orthorhombic MgTa3Ru4 (space group Pmmm, #47) / DFT (r2SCAN) / K0 237 GPa
monoclinic Y4GaBi (space group C2/c, #15) / DFT (r2SCAN) / absolute value of the nuclear quadrupole coupling constant of bismuth 217 MHz / highest-frequency Bi NQR line 34.8 MHz
monoclinic ZrPtSe3Te (space group Cm, #8) / r2SCAN+D3(BJ) / near-Fermi-level density of states (DOS, window half-width ≈ 0.2 eV) 0.197 states/eV per atom
monoclinic Ag4P2S7 (space group C2/c, #15), native S interstitial, in the growth that favours it most / r2SCAN with HSE06 band edges / defect formation energy at mid-gap 1.02 eV
Bi(0001)/Pb-terminated PbTiO3(100) stack / r2SCAN+rVV10 (remark: this method failed a lab check: a work of adhesion's change between two substrates) / interfacial cleavage energy 0.29 J m-2 / work of adhesion Wad (at most 2γ_metal) 0.29 J m-2 / angle of contact 94 degrees
monoclinic Sr5Bi2 (space group C2/c, #15) / r2SCAN+rVV10 / saturation magnetization 0.076 T / spin polarisation P(EF) 82 %
rhombohedral Ti2ZnGa3 (space group R-3m, #166), on the lattice of Zr2ZnGa3 / hybrid DFT (HSE06) / calculated electronic band gap 0.0 eV
tetragonal Ti3CoZn2 (space group P4/mmm, #123) / DFT (r2SCAN) / saturation magnetization 0.19 T / spin polarisation P(EF) 72 %
NaNiPu2S4 (space group Cmcm) / DFT (r2SCAN) / density of electronic states at εF 0.40 per eV per atom
Mg2SiO4 (space group Cmc21), holes / r2SCAN+SOC / peak relaxation-time-normalized power factor at 300 K 25 ×10¹⁰ W/(m K² s) / peak relaxation-time-normalized power factor at 600 K 37 ×10¹⁰ W/(m K² s) / peak relaxation-time-normalized power factor at 900 K 43 ×10¹⁰ W/(m K² s)
orthorhombic ZnGaAlO4 (space group Imma, #74), (110) face, top layer a half layer of Zn, then 2 O, from the bulk band edges / hybrid DFT (HSE06) / surface EA 2.5 eV
monoclinic C7H5Cl6OSb (space group P2_1/m, #11) / r2SCAN+rVV10 / number of electrons in occupied 2p states per C atom 2.7 / VBM-referenced center of mass of the occupied C 2p partial DOS -4.13 eV / number of electrons in occupied 2p states per O atom 4.6 / VBM-referenced center of mass of the occupied O 2p partial DOS -4.58 eV / number of electrons in occupied 3p states per Cl atom 5.3 / VBM-referenced center of mass of the occupied Cl 3p partial DOS -1.90 eV